{"formula": "tetragonal Mn2P2Ra", "sg": "I4/mmm", "xc": "DFT-HSE06", "calculated direct gap Eg^dir [eV]": 1.32}
{"formula": "NiRu3Sb8", "sg": "P2/m", "xc": "DFT-r2SCAN", "mean Bader atomic volume of nickel [Å^3]": 13.8, "mean Bader atomic volume of ruthenium [Å^3]": 18.5, "mean Bader atomic volume of antimony [Å^3]": 23.5}
{"formula": "CsAgO", "sg": "I4/mmm", "case": "Ag vacancy", "xc": "r2SCAN+rVV10 with HSE06 band edges", "number of unpaired electrons in the +1 charge state": 0.00, "number of unpaired electrons in the 0 charge state": 1, "number of unpaired electrons in the -1 charge state": 0.00}
{"formula": "La2Ni4PdAs3", "sg": "P-4m2", "xc": "DFT-r2SCAN", "interband imaginary permittivity ε″ at 3 eV": 10, "interband imaginary permittivity ε″ at 5 eV": 7.5}
{"formula": "orthorhombic In3Sr3Zn8", "sg": "Immm", "xc": "DFT-r2SCAN", "DOS at EF [per eV per atom]": 0.40}
{"formula": "monolayer WTe2 stacked on monolayer WS2", "xc": "HSE06 with r2SCAN's spin-orbit shift", "calculated energy gap of WS2 [eV]": 2.04, "calculated energy gap of WTe2 [eV]": 1.14}
{"formula": "trigonal Al6Cu3Rh", "sg": "P3m1", "xc": "DFT-r2SCAN", "E_form [eV atom⁻¹]": -0.45}
{"formula": "tetragonal ILaO", "sg": "P4/nmm", "case": "300 K", "xc": "r2SCAN+rVV10", "phonon frequency at 50% of cumulative κ_lat (grain size 100 nm) [1/cm]": 66, "phonon frequency at 90% of cumulative κ_lat (grain size 100 nm) [1/cm]": 331}
{"formula": "rhombohedral As2Ga3InP2", "sg": "R3m", "xc": "B3LYP", "calculated smallest valence-to-conduction band gap at the same k-point [eV]": 1.269}
{"formula": "Ta2Cu", "sg": "Fmmm", "xc": "vdW-DF3-opt1", "lowest zone-centre optic mode frequency (negative when imaginary) [1/cm]": 86.41}
{"formula": "rhombohedral Mo3VZr2", "sg": "R-3m", "xc": "DFT-r2SCAN", "shear modulus [GPa]": 57.8, "Young's modulus (Y) [GPa]": 157, "Poisson's ratio (μ)": 0.36, "volumetric mass density [g cm⁻³]": 8.11, "bulk modulus of elasticity [GPa]": 185, "AU": 0.08}
{"formula": "TiWGe2Si2", "sg": "F222", "xc": "PET-MAD-S 1.6 (machine-learned potential)", "atomic volume [Å³ per atom]": 14.4}
{"formula": "trigonal S2SeTeTi2", "sg": "P3m1", "xc": "rVV10", "lowest zone-centre optic mode frequency (negative when imaginary) [1/cm]": 31.13}
{"formula": "GaN/AlN on Al0.1875Ga0.8125N(0001)", "xc": "HSE06 + SOC", "remark": "this method failed a lab check: barrier for holes", "valence band offset ΔEv (positive if lower in AlN) [eV]": 0.567, "measured": "the interface of AlN with GaN: valence band offset 0.6 eV (GaN's edge is the higher, film, GaN grown on AlN, approximate, XPS)"}
{"formula": "trigonal CoIr2NiSi2", "sg": "P3m1", "xc": "PET-OMat-S (machine-learned potential)", "E_form [eV atom⁻¹]": -0.40}
{"formula": "orthorhombic Fe5TaTi6", "sg": "Immm", "xc": "DFT-r2SCAN", "electronic density of states N(EF) with SO coupling [per eV per atom]": 0.82, "E_coh (SOC) [eV atom⁻¹]": 4.94}